Calculated properties

With r2SCAN+D4, we obtain for CuF2 (P42/n, no. 86) a unit cell volume of 133.2 Å³ and a number of formula units Z of 4.
With PBE, we obtain for UNb2B6 (P6/mmm, no. 191) a unit cell volume of 88.92 Å³ and a number of formula units Z of 1.